B$_{5}$C$_{36}$N$_{5}$ (P1), compare: mixture by BEEF-vdW → formation energy in BEEF-vdW -0.218 eV per atom, spread of the formation energy over BEEF-vdW's ensemble 0.039 eV per atom, spread of the energy above the mixture of its competing phases 2 meV per atom, share of the ensemble in which it lies below the mixture of its competing phases 0.00 %